compound	symmetry	theory	result
Cr$_{2}$WSe$_{5}$	P6$_{3}$, #173	r2SCAN+rVV10	unit cell volume 1357 Å³; number of atoms in the cell 64
Cr$_{2}$UO$_{6}$	P$\bar{3}$1m, #162	r2SCAN+U	unit cell volume 100.4 Å³; number of formula units Z 1